{"compound": "PoCl", "space_group": "C2/m", "system": "+1.5% biaxial strain in the (001) plane", "method": "r²SCAN+D3(BJ)", "energy difference ΔE with respect to the unstrained lattice [meV atom⁻¹]": 2.506, "mean in-plane stress σ_∥ (positive = tensile) [GPa]": 0.814}
{"compound": "brownmillerite Sr₂In₂O₅", "space_group": "Ima2", "system": "-1.6% uniaxial strain along [100]", "method": "r²SCAN+D3(BJ)+SOC", "energy difference ΔE with respect to the unstrained lattice [meV atom⁻¹]": 1.306, "uniaxial stress (+ tensile, − compressive) [GPa]": -1.687}
{"compound": "ZrO₂", "space_group": "Pca2₁", "system": "-1% biaxial strain in the (010) plane", "method": "PET-OMat-S (machine-learned potential)", "energy difference ΔE with respect to the unstrained lattice [meV atom⁻¹]": 2.615, "mean in-plane stress σ_∥ (positive = tensile) [GPa]": -3.655}
{"compound": "ordered Ba₀.₅Sr₀.₅ZrO₃", "space_group": "Amm2", "system": "-2% biaxial strain in the (100) plane", "method": "rigid-ion Morse (force field)", "remark": "doubtful", "energy difference ΔE with respect to the unstrained lattice [meV atom⁻¹]": 17.18, "mean in-plane stress σ_∥ (positive = tensile) [GPa]": -9.971}
{"compound": "Y₅S₆", "space_group": "C2/m", "system": "+3.38% shear strain between [010] and [001]", "method": "PET-OMat-S (machine-learned potential)", "energy difference ΔE with respect to the unstrained lattice [meV atom⁻¹]": 3.575, "shear stress σ_s [GPa]": 1.489}
{"compound": "WC-type NbN", "system": "-1% biaxial strain in the (10-10) plane", "method": "PET-OMat-S (machine-learned potential)", "energy difference ΔE with respect to the unstrained lattice [meV atom⁻¹]": 5.138, "mean in-plane stress σ_∥ (positive = tensile) [GPa]": -7.492}
{"compound": "Ru2Al3", "space_group": "I4/mmm", "system": "-1.5% uniaxial strain along [100]", "method": "DFT (PBEsol)", "energy difference ΔE with respect to the unstrained lattice [meV atom⁻¹]": 2.726, "uniaxial stress (+ tensile, − compressive) [GPa]": -4.357}
{"compound": "ScAl3N4", "space_group": "R3m", "system": "+0.75% biaxial strain in the (0001) plane", "method": "DFT (r2SCAN)", "energy difference ΔE with respect to the unstrained lattice [meV atom⁻¹]": 1.675, "mean in-plane stress σ_∥ (positive = tensile) [GPa]": 3.103}